Computed values

Task: estimate the HSE06 hybrid DFT result for TiSn in P63/mmc.
Answer: lowest optical phonon frequency at Γ (imaginary shown as negative) 124.1 1/cm

Task: estimate the PET-MAD-S 1.6 (machine-learned potential) result for TiTaWRu₃ in P3m1.
Answer: lowest optical phonon frequency at Γ (imaginary shown as negative) 92.08 1/cm

Task: estimate the HSE06+D3(BJ) result for α-SnO in P4/nmm (-3% [110] uniaxial strain).
Answer: lowest optical phonon frequency at Γ (imaginary shown as negative) 120.5 1/cm

Task: estimate the HSE06 hybrid DFT result for Al₄AsS₃ in I4/mmm (+3.6% strain along [001], no Poisson relaxation).
Answer: lowest optical phonon frequency at Γ (imaginary shown as negative) -124.1 1/cm

Q: What does DFT (PBEsol) give for Al₃PSb₂ in P3m1 (+0.8% [0001] uniaxial strain)?
A: The lowest optical phonon frequency at Γ (imaginary shown as negative) is 35.29 1/cm, the isotropic average of the lattice thermal conductivity tensor at 300 K is 18.83 W m⁻¹ K⁻¹, the phonon thermal conductivity perpendicular to the c-axis at 300 K is 21.34 W m⁻¹ K⁻¹ and the average lattice thermal conductivity of the isotopically pure crystal at 300 K is 19.07 W m⁻¹ K⁻¹.

Q: What does r2SCAN meta-GGA give for YLu₃O₈ in Cm?
A: The lowest optical phonon frequency at Γ (imaginary shown as negative) is 99.83 1/cm.

Task: estimate the rev-vdW-DF2 result for LiO₂I in Cmcm.
Answer: lowest optical phonon frequency at Γ (imaginary shown as negative) 51.46 1/cm

Task: estimate the HSE06 hybrid DFT result for Zr4AuCu in Cmmm.
Answer: lowest optical phonon frequency at Γ (imaginary shown as negative) 64.19 1/cm

Q: What does DFT (PBEsol) give for Ba2RuRhSn2 in P-4m2 (on the lattice of Ba2RuRhGe2)?
A: The lowest optical phonon frequency at Γ (imaginary shown as negative) is 55.65 1/cm.

Task: estimate the r2SCAN meta-GGA result for Ba₃Al₂MoO₉ in P-3m1 (under an applied pressure of 4 GPa).
Answer: lowest optical phonon frequency at Γ (imaginary shown as negative) 113.0 1/cm

Task: estimate the r2SCAN meta-GGA result for Li2TlBiI4Br2 in P1.
Answer: lowest optical phonon frequency at Γ (imaginary shown as negative) 27.14 1/cm, mean clamped-ion dielectric constant 4.377 and n∞ (orientational average) 2.092

Q: What does r2SCAN meta-GGA give for Ba2Cu2Cd2S5 in C2/m (-2% uniaxial strain along [001])?
A: The lowest optical phonon frequency at Γ (imaginary shown as negative) is 42.21 1/cm, the mean clamped-ion dielectric constant is 6.243 and the n∞ (orientational average) is 2.498.

Q: What does r2SCAN meta-GGA give for InAl₃AsBi₃ in Amm2 (fixed InAl₃AsSb₃ cell)?
A: The lowest optical phonon frequency at Γ (imaginary shown as negative) is 29.98 1/cm.

Q: What does HSE06 hybrid DFT give for BaMgC₂O₆ in R-3?
A: The lowest optical phonon frequency at Γ (imaginary shown as negative) is 45.27 1/cm.

Task: estimate the DFT (PBEsol) result for Pt₃Ag₂Cu in P-3m1 (-2% [11-20] uniaxial strain).
Answer: lowest optical phonon frequency at Γ (imaginary shown as negative) 32.89 1/cm

Q: What does r2SCAN meta-GGA give for Lu3AgGa2 in P4/mmm?
A: The lowest optical phonon frequency at Γ (imaginary shown as negative) is 62.61 1/cm.